r2SCAN gives Pb4HgSTe4 (No. 160) a unit cell volume (hexagonal axes) of 1251 Å³ and a number of atoms in the cell of 30.

MACE-MPA-0 (machine-learned potential) gives Nb4Ge2BC (No. 149) a unit cell volume (24 atoms) of 350.6 Å³.

r2SCAN predicts that Cu4MnSe4 (I-42m) has a unit cell volume (Z = 2) of 349.4 Å³.

r2SCAN gives half-Heusler TaCoSn a unit cell volume of 207.4 Å³ and a number of atoms in the cell of 12.

SevenNet-0 (machine-learned potential) predicts that Pb2ZrSnO6 (No. 107) has a unit cell volume of 292.6 Å³ and a number of formula units Z of 2.

vdW-DF2 gives full-Heusler Ni2HfSn (Fm-3m) a unit cell volume of 266.4 Å³ and a number of atoms in the cell of 16.

optPBE-vdW predicts that Cs2RbKCl4 (No. 10) has a unit cell volume of 306.6 Å³, a number of formula units Z of 1 and a volume per atom of 38.33 Å³.

r2SCAN gives BaPdGe (No. 198) a unit cell volume (12 atoms) of 315.4 Å³.

r2SCAN predicts that Sc5MgAs6 (No. 12) has a unit cell volume of 495.4 Å³ and a number of atoms in the cell of 24.

OFR2 gives Ti2VPt (No. 123) a unit cell volume (4 atoms) of 59.81 Å³.

r2SCAN predicts that OsPS (No. 14) has a unit cell volume (12 atoms) of 184.4 Å³ and a volume per atom of 15.37 Å³.

PET-MAD-S 1.6 (machine-learned potential) predicts that CuPt-ordered Ga2PAs (No. 160) has a unit cell volume (hexagonal axes) of 257.9 Å³ and a number of formula units Z of 3.

PET-OMat-S (machine-learned potential) predicts that CaCu2P (I-4m2) has a unit cell volume of 147.4 Å³ and a number of formula units Z of 2.

optB88-vdW gives GeBiInSe4 (I-4m2) a unit cell volume of 390.9 Å³, a number of formula units Z of 2 and a volume per atom of 27.92 Å³.

r2SCAN+rVV10 predicts that AcI3 (actinium iodide) (No. 11) has a unit cell volume (40 atoms) of 1986 Å³.

LDA gives In2PbF4 (No. 139) a unit cell volume (14 atoms) of 243.8 Å³.